Crystal & Space group & Theory & Result \\
\hline
InB2As3 & Fmm2 & rVV10 & cell volume V 532.3 Å³; number of atoms in the cell 24 \\
BaPbHf2O6 & R3, no. 146 & r2SCAN meta-GGA & conventional cell volume (hexagonal axes, Z = 3) 432.9 Å³; volume per atom 14.43 Å³ \\
MgOsSi2 & Cmcm, no. 63 & r2SCAN meta-GGA & conventional cell volume 234.9 Å³; number of formula units Z 4 \\
Pd2Pt8Cu & C2/m, no. 12 & r2SCAN meta-GGA & unit cell volume 345.2 Å³; number of formula units Z 2; volume per atom 15.69 Å³ \\
InCoTeSe & P3m1 & DFT-LDA & unit cell volume 84.34 Å³; number of atoms in the cell 4 \\
Hf6Al2O & Fm-3m, no. 225 & r2SCAN meta-GGA & cell volume 663.5 Å³; number of formula units Z 4; volume per atom 18.43 Å³ \\
Zr2Nb & Cmcm, no. 63 & OFR2 & unit cell volume 250.7 Å³; number of atoms in the cell 12; volume per atom 20.89 Å³ \\
CaAu4Al2 & I4/mmm, no. 139 & r2SCAN meta-GGA & unit cell volume (Z = 2) 255.4 Å³ \\